Q: What does DFT-r2SCAN give for tetragonal ScGaMoO6 (P42nm)?
A: The strongest infrared line is 179 cm-1, the strongest infrared line's intensity is 3275 km/mol, the total infrared intensity is 14904 km/mol and the highest polar longitudinal frequency is 823 cm-1.